CHGNet 0.3.0 (machine-learned potential) predicts that rhombohedral MgTi<sub>2</sub>TaO<sub>6</sub> (space group R3) (remark: without LO-TO splitting) has a maximum zone-center phonon frequency (no LO-TO splitting) of 475 1/cm.
MACE-MPA-0+D3(BJ) (machine-learned potential) predicts that trigonal In<sub>5</sub>Ga<sub>3</sub>Te<sub>4</sub>Se<sub>4</sub> (space group P3m1) (remark: without LO-TO splitting) has a maximum zone-center phonon frequency (no LO-TO splitting) of 245 1/cm.